monoclinic Cl6 Na3 Ti1 (P21/c) / PBE / volume of the unit cell: 478.0 Å³ / number of formula units Z: 2
tetragonal Ag1 In1 O1 (P4/mmm) / SevenNet-l3i5 (machine-learned potential) / volume of the unit cell (Z = 1): 52.12 Å³
monoclinic Cd3 S1 Se2 (Pm) / PBEsol / volume of the unit cell (Z = 2): 324.6 Å³
tetragonal Pt1 Pu5 Ru2 (I4/mcm) / r²SCAN / volume of the unit cell: 730.2 Å³ / number of atoms in the cell: 32
orthorhombic O1 Pb1 (Ibam) / r2SCAN+rVV10 / volume of the unit cell: 309.4 Å³ / number of formula units Z: 8 / volume per atom: 19.34 Å³
Fe4Co3Mn (Cmmm) / PBE / volume of the unit cell (Z = 2): 185.2 Å³ / volume per atom: 11.58 Å³
La3N2Cl3 (Cmcm) / r2SCAN+rVV10 / volume of the unit cell: 748.2 Å³ / number of formula units Z: 4 / volume per atom: 23.38 Å³
monoclinic S1 Se3 Ti2 (Pm) / r2SCAN+D3(BJ) / volume of the unit cell (6 atoms): 127.1 Å³
cubic Ni1 V7 (Im-3m) / HSE06 / volume of the unit cell (16 atoms): 201.1 Å³
tetragonal Ga1 N2 Sc1 (P4/mmm) / rev-vdW-DF2 / volume of the unit cell: 42.92 Å³ / number of atoms in the cell: 4
tetragonal Al4 Co1 Cu2 Pt1 (I4/mmm) / r²SCAN / volume of the unit cell: 206.3 Å³ / number of atoms in the cell: 16
ScAlN2 (P4/mmm) / r²SCAN / volume of the unit cell: 40.04 Å³ / number of formula units Z: 1
Ti5H4S2 (I4/mmm) / PBEsol / volume of the unit cell (22 atoms): 237.8 Å³
rhombohedral C2 Ge2 Si3 Zr1 (R3m) / PBEsol / volume of the unit cell (hexagonal axes): 356.5 Å³ / number of formula units Z: 3
tetragonal Ag1 Cu1 O2 (I4122) / HSE06 / volume of the unit cell: 204.3 Å³ / number of atoms in the cell: 16
tetragonal Ag3 Hf1 Sc4 (P4/mmm) / r²SCAN / volume of the unit cell (8 atoms): 166.0 Å³
α-SnO / r2SCAN+rVV10 / volume of the unit cell: 68.61 Å³ / number of formula units Z: 2 / volume per atom: 17.15 Å³
tetragonal C2 N3 Nb3 Zr2 (I4mm) / PBE / volume of the unit cell (20 atoms): 231.7 Å³ / volume per atom: 11.59 Å³
hexagonal As4 Ba3 P2 Sr3 (P-62m) / r2SCAN+rVV10 / volume of the unit cell: 387.5 Å³ / number of atoms in the cell: 12 / volume per atom: 32.29 Å³
hexagonal Lu5 Sn3 (P63/mcm) / OFR2 / volume of the unit cell (Z = 2): 409.3 Å³
cubic C1 Li1 Sc1 (F-43m) / PBEsol / volume of the unit cell (Z = 4): 146.1 Å³
rock-salt CdSe / RPBE / volume of the unit cell: 194.6 Å³ / number of atoms in the cell: 8 / volume per atom: 24.32 Å³
Ni6SiGe (P4/mmm) / r²SCAN / volume of the unit cell: 85.76 Å³ / number of formula units Z: 1 / volume per atom: 10.72 Å³
W / PBEsol / volume of the unit cell: 31.37 Å³ / number of atoms in the cell: 2
tetragonal Si5 Sn1 (I-4m2) / r²SCAN / volume of the unit cell: 267.0 Å³ / number of atoms in the cell: 12
monoclinic Ge1 Ni4 Pd4 Sn3 (Cm) / PBEsol / volume of the unit cell: 356.7 Å³ / number of formula units Z: 2
tetragonal Cd2 N4 Si1 Sn1 (I-4) / PBEsol / volume of the unit cell: 215.6 Å³ / number of formula units Z: 2
Cs4CdPb3Br12 (Im-3m) / r²SCAN / volume of the unit cell: 1593 Å³ / number of atoms in the cell: 40
monoclinic Li1 Nb1 O3 (C2/m) / MACE-MPA-0 (machine-learned potential) / volume of the unit cell (20 atoms): 253.3 Å³ / volume per atom: 12.66 Å³
Hf5CN4 (R-3m) / r²SCAN / volume of the unit cell (hexagonal axes, 30 atoms): 353.4 Å³ / volume per atom: 11.78 Å³
LaCuN (P4/nmm) / PBEsol / volume of the unit cell (6 atoms): 98.62 Å³
trigonal S1 Se2 Te1 Ti2 (P3m1) / PBE+D3(BJ) / volume of the unit cell: 128.7 Å³ / number of formula units Z: 1 / volume per atom: 21.44 Å³